## Ca2AgGa5 (space group Cmcm, no. 63)
DFT-r2SCAN results
enthalpy of formation: -0.4 eV atom⁻¹

## samarium(III) formate (Sm(HCO2)3) (space group R3m, no. 160)
DFT-r2SCAN results
√⟨u_c²⟩ of Sm at 298 K: 0.071 angstrom
rms thermal displacement of Sm atoms normal to the c axis at 298 K: 0.075 angstrom
√⟨u_c²⟩ of H at 298 K: 0.117 angstrom
rms thermal displacement of H atoms normal to the c axis at 298 K: 0.235 angstrom
√⟨u_c²⟩ of C at 298 K: 0.087 angstrom
rms thermal displacement of C atoms normal to the c axis at 298 K: 0.112 angstrom

## Y2Pd2O7 (space group Fd-3m, no. 227)
DFT-r2SCAN results
remark: without LO-TO splitting
highest optical phonon frequency at Γ: 660 cm^-1

## Ti3Cu4Si2 (space group P-62m)
DFT-r2SCAN results
shear modulus: 87.0 GPa
elastic modulus (E): 221 GPa
lateral contraction ratio ν: 0.27
mass density: 6.20 g/cm^3
bulk modulus (K): 161 GPa
universal elastic anisotropy (A_U): 0.37